DFT results

MACE-MPA-0 (machine-learned potential) gives Ba2MnTeO6 [P4/mmm, tetragonal] a unit-cell volume of 147.9 Å³ and a number of formula units Z of 1.
MACE-MPA-0+D3(BJ) (machine-learned potential) gives SrPbZr2O6 [Amm2, orthorhombic] a unit-cell volume (20 atoms) of 289.6 Å³ and a volume per atom of 14.48 Å³.